crystal & space group & case & theory & average surface energy of the two slab faces [J m⁻²] & mean tensile surface stress τ (in-plane average) [N/m] \\
\hline
Yb8Si11 & Imm2, No. 44 & (011) facet, top layer Si, then YbSi and, on the other side, top layer Si, then Yb & r2SCAN meta-GGA & 1.12 & 1.2 \\